Calculated properties

* ErZnAl [P6₃/mmc]: DFT (r2SCAN) maximum ρλ over the transport axes 13.7 ×10⁻¹⁶ Ω m²
* YB₂(101̄1)/Na(110): r²SCAN+rVV10 work of separation 1.01 J m-2, shortest interatomic distance across the interface 2.70 Å, junction contact potential 0.51 eV
* Pb₂HgS₂I₂ [C2/m]: DFT (LDA) (remark: without LO-TO splitting) highest phonon wavenumber at q = 0 (without LO–TO splitting) 355 cm⁻¹
* Zr₄NiN₂ [Cmcm]: DFT (r2SCAN) absorption cross section per particle volume (C_abs/V) for a small sphere immersed in water, 400 to 700 nm 16 μm²/μm³, absorption cross section per particle volume (C_abs/V) for a small sphere immersed in water, 700 to 1350 nm 5.7 μm²/μm³
* Y₄C₇ [P2₁/c], N_{C} defect, position 2a, x/a = 0, y/b = 0, z/c = 0: hybrid DFT (HSE06) ε(+/0) − E_v 0.32 eV, E_c − ε(+/0) 0.00 eV
* YZrB4 [P6/mmm]: r²SCAN, with independent particles k_film(365 nm) 2.20, refractive index n of the film at 365 nm 2.83
* Ca₅CuO₆ [C2/m]: r²SCAN+U antiferromagnetic ordering temperature 1.8 K, T_MFA 3.3 K, paramagnetic Curie–Weiss temperature -1.6 K, spin wave (SW) bandwidth W_SW 2.2 meV, maximum magnon velocity 1.5 km s⁻¹, lowest magnon velocity 0.21 km s⁻¹
* C₁₆H₁₆Cl₂GaNO₃ [P1̄]: r²SCAN+rVV10 m_e* at 13° from a 5.4 m₀, electron effective mass at 4° from [111̄] 11 m₀
* Ti₃Nb₄Mo₂ [C2/m]: DFT (r2SCAN) maximum ρλ over the transport axes 17.2 ×10⁻¹⁶ Ω m²
* CoC2O4·2H2O [C2/c]: r²SCAN+U+rVV10 ΔE_hull 41 meV atom⁻¹, volumetric mass density 2.61 g/cm3
* Zr4CuSi4 [C2/m]: DFT (r2SCAN) maximum ρλ over the transport axes 24.1 ×10⁻¹⁶ Ω m²
* AuSn₂SiAs₃ [P4/mmm]: r²SCAN+rVV10 volumetric mass density 7.03 g/cm3, signed distance to the hull of all other phases (positive above) 308 meV atom⁻¹, cohesive energy (E_coh) 3.35 eV per atom, Fermi-level density of states 0.26 per eV per atom
* Heusler Ru2TiAl [Fm-3m]: DFT (r2SCAN) Ru 4d electron count per atom (filled states) 7.5, Ru 4d-band center vs. E_F (occupied states) -2.13 eV, Ti 3d electron count per atom (filled states) 2.7, Ti 3d-band center vs. E_F (occupied states) -2.10 eV, Al 3p electron count per atom (filled states) 2.2, Al 3p-band center vs. E_F (occupied states) -3.08 eV
* Cs₂Se [Fdd2], (010) slab, 19.2 Å slab: HISS computed E_g (direct) 2.797 eV
* MnPSe4 [C2/m]: r²SCAN+rVV10 average vibrational frequency of the manganese atoms 234 cm⁻¹, average vibrational frequency of the phosphorus atoms 255 cm⁻¹, average vibrational frequency of the selenium atoms 146 cm⁻¹
* TiCoIrSn [F4̄3m]: DFT (r2SCAN) ΔE_hull 1 meV atom⁻¹, cohesive energy (E_coh) 5.49 eV per atom, volumetric mass density 11.41 g/cm3, formation energy E_f calculated with spin–orbit coupling (SOC) -0.534 eV per atom
* C9H4FeN2O4 [P21/c]: r²SCAN+rVV10 electric field gradient (EFG) V_zz at iron nuclei 19.8 ×10²¹ V/m², asymmetry parameter of the electric field gradient at Fe 0.30
* SrPdBi₂O₆ [R3]: DFT (LDA) m_h* (harmonic average over directions) 1.988 m₀
* C6H18CoHgN4S5Sb2 [P-1]: r²SCAN+rVV10 in-plane effective electron mass m*_e,∥ 28 m₀, density of states effective mass for electrons 13 m₀, 300 K effective density of conduction-band states N_C 1.2e+21 per cm³, energy offset of the next same-spin conduction band 0.12 eV, hole eff. mass 8.5 m₀, in-plane hole mass 9.5 m₀
* Na8La10N2S17 [Cm]: DFT (r2SCAN) ε_elec from r2SCAN 5.07
* Co₂FeSnO₆ [R3]: r²SCAN+U density of states effective mass for electrons 12 m₀, 300 K effective density of conduction-band states N_C 1.1e+21 per cm³, energy offset of the next same-spin conduction band 0.08 eV, spin splitting between the conduction band edges 0.44 eV, hole eff. mass 3.1 m₀, density of states effective mass of holes 5.6 m₀
* Mg6PtIn2 [P-62m]: vdW-DF-cx computed band gap 0.0 eV
* EuCu₂ [Imma]: DFT (r2SCAN) ε_1 at 633 nm -7.3, imaginary part of the dielectric constant at a wavelength of 633 nm 17
* Mg₂YNbO₆ [R3]: optB86b-vdW (remark: doubtful: it includes the strain energy of another functional's geometry) enthalpy of formation -3.1 eV per atom